DFT results

Formula, Space group, Theory, Result
TiMnS8, P422, r²SCAN, unit cell volume (Z = 1) 173.6 Å³
BaSr3Ag4Sb4, "C2/m, no. 12", GGA-PBEsol, volume of the unit cell 675.9 Å³; number of formula units Z 2; volume per atom 28.16 Å³